Crystal  Symmetry  Theory  Incompressibility [GPa]
PbNb$_6$Si  F4$_1$32, no. 210  DFT-r2SCAN  166
Ti2Ni2In  P4/mbm  MACE-MPA-0 (machine-learned potential)  120